{"formula": "Gd4NiO4Se4", "sg": "C2/m", "xc": "r2SCAN", "atomic volume [Å³ per atom]": 18.7}
{"formula": "SrPt2InSn", "sg": "P4/nmm, no. 129", "xc": "r2SCAN", "ρλ along the worst axis [×10⁻¹⁶ Ω m²]": 21.4}
{"formula": "cobalt distannide", "sg": "Fm-3m, no. 225", "xc": "HSE06", "near-Fermi-level density of states (DOS, window half-width ≈ 0.2 eV) [states/eV per atom]": 0.411, "average band velocity magnitude at E_F [10⁵ m/s]": 7.996}
{"formula": "PaSnI6", "sg": "C2/m, no. 12", "xc": "r2SCAN+rVV10", "average Bader volume of Pa [Å³]": 22.5, "average Bader volume of Sn [Å³]": 24.7, "average Bader volume of I [Å³]": 50.1}
{"formula": "ScTa4C5", "sg": "I4/m, no. 87", "xc": "r2SCAN", "G [GPa]": 227, "Young's modulus [GPa]": 547}
{"formula": "K(HF)(H2PO4)", "sg": "P21/c, no. 14", "xc": "r2SCAN", "distance to the convex hull [meV/atom]": 0.0, "cohesion energy [eV atom⁻¹]": 4.27, "mass per unit volume [g/cc]": 2.20}
{"formula": "hexagonal Co (0001)/tetragonal ZrO2 (101) interface", "xc": "r2SCAN+rVV10", "remark": "this method failed a lab check: work of separation", "work of separation per unit area [J/m²]": 1.37}
{"formula": "Sc2HfC2", "sg": "P-3m1, no. 164", "xc": "r2SCAN+D4", "ΔE_f [eV atom⁻¹]": -0.81}
{"formula": "CeRh2Ge2", "sg": "I4/mmm", "case": "(101) surface, ending in Ge over Rh", "xc": "r2SCAN", "E_vac − E_F [eV]": 4.63}
{"formula": "SrMnHfN3", "sg": "P21/m", "xc": "r2SCAN", "hole effective mass along the b axis [mₑ]": 0.37, "[101] hole mass [mₑ]": 1.3, "effective mass of holes in a direction inclined at 7° to [10−1] [mₑ]": 26}
{"formula": "L12 TaIr3", "xc": "MACE-MPA-0 (machine-learned potential)", "ΔE_f [eV atom⁻¹]": -0.68}
{"formula": "C8H10CdCl2N4", "sg": "Pc, no. 7", "xc": "r2SCAN+rVV10", "electron density-of-states effective mass [mₑ]": 4.2, "effective density of states at the conduction band edge at 300 K [cm⁻³]": 2.2e+20, "gap to the next-higher conduction band [eV]": 0.00, "hole effective mass m_p* [mₑ]": 4.7, "DOS effective mass m*_DOS (holes) [mₑ]": 6.7, "300 K effective density of valence-band states N_V [cm⁻³]": 4.3e+20}
{"formula": "Cu2NiAl3", "sg": "P4/mmm", "xc": "HSE06", "bulk modulus B [GPa]": 137}
{"formula": "YPd2Zn5", "sg": "Immm", "xc": "r2SCAN", "average Bader volume of Y [Å³]": 16.4, "average Bader volume of Pd [Å³]": 21.2, "average Bader volume of Zn [Å³]": 15.3}
{"formula": "Y3GaO6", "sg": "Cmc21, no. 36", "xc": "r2SCAN shifted to the HSE06 gap", "index of refraction for a-polarized light (589 nm)": 1.92, "n (E ∥ b, λ = 589 nm)": 1.92, "refractive index along the c axis at 589 nm": 1.95}
{"formula": "Na2PtO3", "sg": "Fddd, no. 70", "case": "n-type conduction", "xc": "HSE06 + spin-orbit coupling", "absolute Seebeck coefficient S(T = 900 K) at doping level N = 1e+18 cm⁻³ [μV/K]": -756, "absolute Seebeck coefficient S(T = 900 K) at doping level N = 1e+19 cm⁻³ [μV/K]": -558, "absolute Seebeck coefficient S(T = 900 K) at doping level N = 1e+20 cm⁻³ [μV/K]": -360, "absolute Seebeck coefficient S(T = 900 K) at doping level N = 1e+21 cm⁻³ [μV/K]": -166}
{"formula": "KRb2Ag3BiSb", "sg": "R3m, no. 160", "xc": "r2SCAN", "average electron effective mass [mₑ]": 0.33}
{"formula": "Mg8Pd", "sg": "I4/mmm", "xc": "r2SCAN", "bulk modulus B [GPa]": 46}
{"formula": "Pd2Cu3Zn4", "sg": "C2/m, no. 12", "xc": "r2SCAN", "Drude plasma frequency [eV]": 7.50, "root-mean-square Fermi velocity [×10⁵ m/s]": 10.5, "ρ_0 × λ [×10⁻¹⁶ Ω m²]": 9.55, "plasma frequency along the direction where it is lowest [eV]": 6.54, "maximum Drude plasma frequency [eV]": 8.39, "ρλ product along the best axis [×10⁻¹⁶ Ω m²]": 7.85}
{"formula": "Ca3BiP", "sg": "C2/c, no. 15", "xc": "r2SCAN shifted to the HSE06 gap + spin-orbit coupling", "n (E ∥ b, λ = 589 nm)": 3.91, "refractive index at 589 nm in a direction 35° from the a axis": 3.95, "index of refraction at 589 nm for light polarized 54° from the c-axis": 4.17}
{"formula": "BaAu2ZnIn", "sg": "F222, no. 22", "xc": "r2SCAN+SOC", "atomic volume [Å³ per atom]": 24.5}
{"formula": "tetragonal AlInP2 (100) [zincblende (110)]/cubic Xe (100) interface", "xc": "r2SCAN+rVV10", "work of separation per unit area [J/m²]": 0.14, "shortest film–substrate distance [Å]": 3.58, "interfacial dipole [eV]": 0.39}
{"formula": "AgAlTeSe", "sg": "Cc, no. 9", "xc": "r2SCAN+rVV10", "ΔE_f [eV atom⁻¹]": -0.54}
{"formula": "digallium pentatelluride", "sg": "C2/m, no. 12", "xc": "r2SCAN+rVV10 and r2SCAN", "Froehlich coupling parameter of the electron polaron": 0.939, "conduction-band polaron binding energy [meV]": 14, "Frohlich coupling strength for holes": 0.758, "hole polaron binding energy [meV]": 11, "m_pol (holes) [mₑ]": 0.38, "average LO phonon energy [meV]": 14}
{"formula": "SrGaTaO5", "sg": "C2/c, no. 15", "case": "lanthanum incorporated on the strontium sublattice (La_Sr), growth conditions most conducive to defect formation", "xc": "r2SCAN with HSE06 band edges", "remark": "further charges may be stable", "defect formation energy at the valence band maximum (q = +1) [eV]": -3.57, "defect formation energy at the valence band maximum (q = 0) [eV]": 1.23}
{"formula": "BaGeP", "sg": "P21/m, no. 11", "xc": "r2SCAN+rVV10", "mean energy of the filled phosphorus 3p states measured from the Fermi level [eV]": -1.93}
{"formula": "P21/m HfS3(001) on Fm-3m PbTe(100)", "xc": "r2SCAN+rVV10 with HSE06 band edges", "valence band offset of the film with respect to the substrate [eV]": -1.67}
{"formula": "Cs11Tl6Cl29", "sg": "C2/m, no. 12", "xc": "HSE06", "calculated electronic band gap [eV]": 2.47}
{"formula": "La3PrZr4O14", "sg": "R-3m, no. 166", "xc": "r2SCAN", "hole effective mass in the ab plane [mₑ]": 1.9, "m_h* (∥ c) [mₑ]": 1.7}
{"formula": "HfTi5In4", "sg": "P4/mmm, no. 123", "xc": "r2SCAN", "DOS(E_F) (with SOC) [per eV per atom]": 0.50}
{"formula": "C8H14MgN4O8", "sg": "P21/c, no. 14", "xc": "r2SCAN+rVV10", "zz component of the Mg electric-field-gradient tensor in its principal axis system [×10²¹ V/m²]": 0.85, "EFG asymmetry (Mg)": 0.19, "Mg quadrupolar coupling magnitude [MHz]": 4.07, "highest nuclear quadrupole resonance frequency of magnesium [MHz]": 1.21}
{"formula": "(311)-oriented neodymium nitride surface", "sg": "Fm-3m, no. 225", "case": "outermost layer a half-occupied layer of Nd, subsurface N, from the bulk band edges", "xc": "HSE06", "remark": "4f levels left out", "CBM depth below vacuum [eV]": 2.08}